Calculated properties

## monoclinic Pd₅As (C2/m, No. 12)
r²SCAN results
elastic constant (C11): 240 GPa
elastic constant (C12): 139 GPa
elastic constant (C13): 125 GPa
elastic constant (C22): 218 GPa
elastic constant (C23): 142 GPa
elastic constant (C33): 226 GPa

## monoclinic Pd₂NiSi₄ (C2/m, No. 12), ε_[100] = +1.6%, uniaxial
PBEsol results
remark: doubtful: it relaxed to a cell whose proportions differ from the given one's by over 8%
volume: 15 Å³/atom

## tetragonal Mg₂Ag₆In (P4₂/mnm, No. 136)
r²SCAN results
colour CIELAB (L*): 88
colour CIELAB (a*): 2
colour CIELAB (b*): 1
colour CIELAB (C*): 2

## tetragonal PtCu₂Al₂ (I-42d, No. 122)
HSE06 results
calculated band gap: 0.0 eV

## orthorhombic La₄PtAu₃ (Pmm2, No. 25)
r²SCAN results
electrons per atom (filled shells, La 5d): 2.2
band centre from the Fermi level (filled shells, La 5d): -2.29 eV
electrons per atom (filled shells, La 4f): 0.2
band centre from the Fermi level (filled shells, La 4f): -2.29 eV
electrons per atom (filled shells, Pt 5d): 8.9
band centre from the Fermi level (filled shells, Pt 5d): -3.24 eV

## otavite (CdCO3) (R-3c)
HSE06 results
calculated least direct gap: 5.63 eV
calculated band gap with spin-orbit coupling: 4.74 eV

## monoclinic Ba₃Sr₂Si₂N₆ (C2/c, No. 15)
r2SCAN+SOC results
undoped carriers of each sign (900 K): 6e+15 per cm³

## monoclinic Cs₄SnO₄ (C2/c, No. 15)
r²SCAN results
formation energy: -1.6 eV/atom